Task: estimate the DFT-r2SCAN result for C4 Hf1 Zr4 (space group #87).
Answer: cell volume 260.3 Å³ and number of formula units Z 2